First-principles data

Crystal & Symmetry & Case & Functional & Result \\
\hline
Nb6NiAu & Pm-3 & - & r2SCAN meta-GGA & density of states within about 0.2 eV of the Fermi level 1.263 states/eV per atom; shear modulus (Hill average) 79.51 GPa; Young's modulus (Hill average) 209.5 GPa; elastic constant C11 357.1 GPa; elastic constant C12 108.6 GPa; elastic constant C44 58.51 GPa \\
Sn4NiLa2 (110) & Amm2 & 8.0 Å film & HSE06 hybrid DFT & density of states within about 0.2 eV of the Fermi level 0.480 states/eV per atom \\